V6FeAl in Amm2 | DFT (r2SCAN) | cell volume: 210.4 Å³ | number of atoms in the cell: 16